Computed values

With PBEsol+SOC, we obtain for a (11-20) slab of hexagonal intermetallic GdGa2 [P6/mmm, No. 191] (6.3 Å thick layer) a magnetic moment of 2.40 Bohr magnetons per atom.
With r2SCAN, we obtain for cubic terbium rhodium germanide Tb3Rh4Ge13 [Pm-3n, No. 223] a formation energy from the elements of -0.53 eV atom⁻¹.
Calculations on tetragonal mercury cadmium zinc sulfide Hg2CdZnS4 [I-42m, No. 121] with r2SCAN yield an electronic contribution to the dielectric constant from r2SCAN of 7.19.
With r2SCAN, we obtain for Ba5Sr2Zn [Pbam] a formation energy from the elements of -0.03 eV atom⁻¹.
With r2SCAN, we obtain for monoclinic sodium chromium titanium sulfide NaCrTiS4 [Cm, No. 8] a lowest optical-branch frequency at the BZ center (negative for an imaginary mode) of -62.93 1/cm.
With r2SCAN+rVV10, we obtain for orthorhombic indium gallium sulfide InGa4S7 [Pmn2_1, No. 31] a S 3p orbital occupancy per atom of 4.6 and an occupied S 3p band center relative to the valence band maximum of -2.77 eV.
With sX-LDA, we obtain for orthorhombic lithium thallium chloride LiTlCl2 [Cmcm, No. 63] ((010)-plane biaxial strain: +1.5%) a calculated bandgap energy of 3.84 eV.
Calculations on orthorhombic sodium aluminum sulfide NaAlS2 [Pbca, No. 61] with r2SCAN+rVV10 yield an atomic volume of 21.7 Å³ per atom.
Calculations on FeTaO4 [Pbcn] with r2SCAN+U shifted to the HSE06 gap yield a direct-transition absorption onset at α = 1 × 10⁴ cm⁻¹ of 3.67 eV, a calculated excess of the optical onset over the energy gap of 0.20 eV, a direct-transition absorption onset at α = 10 × 10⁴ cm⁻¹ of 3.90 eV, a direct-transition absorption coefficient α(589 nm) of 0.00 per μm and an ideal PCE at 0.5 μm absorber thickness (direct transitions only) of 0.6 %.
Calculations on TlSrUBr6 [P-31c] with HSE06 yield a max. abs. magnetic moment per U atom (within atomic spheres) of 2.79 Bohr magnetons.
With r2SCAN, we obtain for orthorhombic yttrium cobalt copper germanide Y2CoCuGe4 [Amm2, No. 38] an imaginary part of the interband dielectric function at 0.5 eV of 64, an imaginary part of the interband dielectric function at 0.75 eV of 43, an imaginary part of the interband dielectric function at 1 eV of 28, an imaginary part of the interband dielectric function at 1.25 eV of 26, an imaginary part of the interband dielectric function at 1.5 eV of 22 and an imaginary part of the interband dielectric function at 2 eV of 19.
With r2SCAN + spin-orbit coupling, we obtain for monoclinic barium diselenide (BaSe2) [C2/c, No. 15] (remark: The undoped crystal's own electrons and holes change the coefficient by 10 μV/K or more up to 10¹⁹ per cm³ at 900 K, and the second set's often at heavier doping and lower temperature too. Those values, of which some even have their sign reversed, hang on the gap, and on giving electrons and holes the same relaxation time. r2SCAN usually makes a gap too narrow. HSE06 gives these bands a gap of 1.58 eV) an undoped electrical conductivity over relaxation time at 600 K of 0.0018 ×10¹⁸ per Ω m s and an undoped electrical conductivity over relaxation time at 900 K of 0.088 ×10¹⁸ per Ω m s.